W3Mo4 (Fmm2), +0.8% uniaxial strain along [001] | PBEsol+DMFT | electronic specific heat coefficient 9.730 mJ/(mol K²)
A-Gd2O3 | a learned potential, harmonic, on a structure that the potential relaxed and DFT didn't | first phononic band gap edge ratio from a machine-learned interatomic potential (upper/lower, 1 when there is no gap) 1 | EZP (ML potential) 53.5 meV per atom | S_vib (298 K, MLIP) 120.5 J/(mol K) [experimental value: Gd2O3 (Ia-3): standard entropy 36 cal/(mol K)]